Formula & Symmetry & Method & Remark & Result \\
\hline
LaMgAuP2 & P3m1 & HSE06+SOC & - & intrinsic Seebeck coefficient along the a axis at 600 K 146 μV K⁻¹; intrinsic Seebeck coefficient along the a axis at 900 K 104 μV K⁻¹; Seebeck coefficient along c at zero doping and T = 600 K -249 μV K⁻¹; Seebeck coefficient along c at zero doping and T = 900 K -134 μV K⁻¹ \\
ordered Bi2Te2.5S0.5 & Cm & HSE06+SOC & - & thermopower S at room temperature (undoped, direction of third-highest electrical conductivity) 92 μV K⁻¹; thermopower S at 600 K (undoped, direction of third-highest electrical conductivity) 207 μV K⁻¹; thermopower S at 900 K (undoped, direction of third-highest electrical conductivity) 201 μV K⁻¹ \\
CaSSeSn & Pmm2 & HSE06+SOC & - & intrinsic Seebeck coefficient along the a axis at room temperature 30 μV K⁻¹; intrinsic Seebeck coefficient along the a axis at 600 K -11 μV K⁻¹; intrinsic Seebeck coefficient along the a axis at 900 K -36 μV K⁻¹; intrinsic Seebeck coefficient along the b axis at room temperature 211 μV K⁻¹; intrinsic Seebeck coefficient along the b axis at 600 K 202 μV K⁻¹; intrinsic Seebeck coefficient along the b axis at 900 K 194 μV K⁻¹ \\
Ca2GaGeN & P21/m & r²SCAN+SOC & The undoped crystal's own electrons and holes change the coefficient by 10 μV/K or more up to 10¹⁹ per cm³ at 300 K, up to 10¹⁹ at 600 K and up to 10²⁰ at 900 K, and the second set's often at heavier doping and lower temperature too. Those values hang on the gap, and on giving electrons and holes the same relaxation time. r2SCAN usually makes a gap too narrow. HSE06 gives these bands a gap of 0.42 eV & thermopower S at room temperature (undoped, direction of third-highest electrical conductivity) 26 μV K⁻¹; thermopower S at 600 K (undoped, direction of third-highest electrical conductivity) -21 μV K⁻¹; thermopower S at 900 K (undoped, direction of third-highest electrical conductivity) -51 μV K⁻¹ \\
C2K2Pd & P-3m1 & r²SCAN+SOC & - & intrinsic Seebeck coefficient along the a axis at 900 K -926 μV K⁻¹; Seebeck coefficient along c at zero doping and T = 900 K 19 μV K⁻¹ \\
NaCl-type SeZn & - & HSE06+SOC & - & intrinsic Seebeck coefficient at room temperature 46 μV K⁻¹; intrinsic Seebeck coefficient at 600 K 48 μV K⁻¹; intrinsic Seebeck coefficient at 900 K 40 μV K⁻¹ \\
PSY & Pnma & r²SCAN+SOC & The undoped crystal's own electrons and holes change the coefficient by 10 μV/K or more up to 10¹⁹ per cm³ at 600 K and up to 10²⁰ at 900 K, and the second set's often at heavier doping and lower temperature too. Those values, of which some even have their sign reversed, hang on the gap, and on giving electrons and holes the same relaxation time. r2SCAN usually makes a gap too narrow. HSE06 gives these bands a gap of 0.89 eV & Seebeck coefficient along c at zero doping and T = 300 K 1003 μV K⁻¹; Seebeck coefficient along c at zero doping and T = 600 K 587 μV K⁻¹; Seebeck coefficient along c at zero doping and T = 900 K 345 μV K⁻¹ \\
PtS2 & R-3m & HSE06+SOC & - & intrinsic Seebeck coefficient at 900 K -447 μV K⁻¹ \\
Bi2MgTe4 & R-3m & r²SCAN+SOC & The undoped crystal's own electrons and holes change the coefficient by 10 μV/K or more up to 10¹⁹ per cm³ at 600 K and up to 10²⁰ at 900 K, and the second set's often at heavier doping and lower temperature too. Those values, of which some even have their sign reversed, hang on the gap, and on giving electrons and holes the same relaxation time. r2SCAN usually makes a gap too narrow. HSE06 gives these bands a gap of 0.32 eV & intrinsic Seebeck coefficient along the a axis at room temperature -236 μV K⁻¹; intrinsic Seebeck coefficient along the a axis at 600 K -119 μV K⁻¹; intrinsic Seebeck coefficient along the a axis at 900 K -77 μV K⁻¹; Seebeck coefficient along c at zero doping and T = 300 K 296 μV K⁻¹; Seebeck coefficient along c at zero doping and T = 600 K 257 μV K⁻¹; Seebeck coefficient along c at zero doping and T = 900 K 255 μV K⁻¹ \\
2H-MoSeS & P63mc & r²SCAN+SOC & The undoped crystal's own electrons and holes change the coefficient by 10 μV/K or more up to 10¹⁸ per cm³ at 900 K, and the second set's often at heavier doping and lower temperature too. Those values hang on the gap, and on giving electrons and holes the same relaxation time. r2SCAN usually makes a gap too narrow. HSE06 gives these bands a gap of 1.35 eV & intrinsic Seebeck coefficient along the a axis at 600 K -95 μV K⁻¹; intrinsic Seebeck coefficient along the a axis at 900 K -54 μV K⁻¹ \\
CdCu2GeS3Te & Cm & HSE06+SOC & - & intrinsic Seebeck coefficient at 600 K -603 μV K⁻¹; intrinsic Seebeck coefficient at 900 K -395 μV K⁻¹ \\
BeHgTe2 & Cm & r²SCAN+SOC & The undoped crystal's own electrons and holes change the coefficient by 10 μV/K or more up to 10¹⁸ per cm³ at 900 K, and the second set's often at heavier doping and lower temperature too. Those values hang on the gap, and on giving electrons and holes the same relaxation time. r2SCAN usually makes a gap too narrow. HSE06 gives these bands a gap of 1.37 eV & intrinsic Seebeck coefficient at 600 K -56 μV K⁻¹; intrinsic Seebeck coefficient at 900 K -89 μV K⁻¹ \\
CuLaSSrTe2 & Cmcm & r²SCAN+SOC & The undoped crystal's own electrons and holes change the coefficient by 10 μV/K or more up to 10¹⁸ per cm³ at 900 K, and the second set's often at heavier doping and lower temperature too. Those values hang on the gap, and on giving electrons and holes the same relaxation time. r2SCAN usually makes a gap too narrow. HSE06 gives these bands a gap of 1.07 eV & intrinsic Seebeck coefficient along the a axis at 600 K -84 μV K⁻¹; intrinsic Seebeck coefficient along the a axis at 900 K -117 μV K⁻¹; intrinsic Seebeck coefficient along the b axis at 600 K -19 μV K⁻¹; intrinsic Seebeck coefficient along the b axis at 900 K -27 μV K⁻¹; Seebeck coefficient along c at zero doping and T = 600 K -499 μV K⁻¹; Seebeck coefficient along c at zero doping and T = 900 K -375 μV K⁻¹ \\
As3Cd2PSi2 & C2 & HSE06+SOC & - & intrinsic Seebeck coefficient at 900 K -319 μV K⁻¹ \\
Cu3N & Pm-3m & r²SCAN+SOC & The undoped crystal's own electrons and holes change the coefficient by 10 μV/K or more up to 10¹⁸ per cm³ at 300 K, up to 10²⁰ at 600 K and up to 10²⁰ at 900 K, and the second set's often at heavier doping and lower temperature too. Those values, of which some even have their sign reversed, hang on the gap, and on giving electrons and holes the same relaxation time. r2SCAN usually makes a gap too narrow. HSE06 gives these bands a gap of 0.76 eV & intrinsic Seebeck coefficient at room temperature -238 μV K⁻¹; intrinsic Seebeck coefficient at 600 K -176 μV K⁻¹; intrinsic Seebeck coefficient at 900 K -149 μV K⁻¹ \\
SrBiO3 & P21/c & HSE06+SOC & - & Seebeck coefficient along the maximum-conductivity direction at zero doping and T = 600 K -357 μV K⁻¹; Seebeck coefficient along the maximum-conductivity direction at zero doping and T = 900 K -260 μV K⁻¹; thermoelectric power of the undoped crystal along its second-best conducting axis at 600 K -58 μV K⁻¹; thermoelectric power of the undoped crystal along its second-best conducting axis at 900 K -61 μV K⁻¹; thermopower S at 600 K (undoped, direction of third-highest electrical conductivity) -579 μV K⁻¹; thermopower S at 900 K (undoped, direction of third-highest electrical conductivity) -333 μV K⁻¹ \\
BaIrP & P213 & HSE06+SOC & - & intrinsic Seebeck coefficient at room temperature 6 μV K⁻¹; intrinsic Seebeck coefficient at 600 K 9 μV K⁻¹; intrinsic Seebeck coefficient at 900 K 11 μV K⁻¹ \\
pyrargyrite Ag3S3Sb & R3c & HSE06+SOC & - & intrinsic Seebeck coefficient along the a axis at 900 K 187 μV K⁻¹; Seebeck coefficient along c at zero doping and T = 900 K -407 μV K⁻¹ \\
GeIn3O6 & Cmc21 & HSE06+SOC & - & intrinsic Seebeck coefficient at room temperature -1 μV K⁻¹; intrinsic Seebeck coefficient at 600 K -2 μV K⁻¹; intrinsic Seebeck coefficient at 900 K -3 μV K⁻¹ \\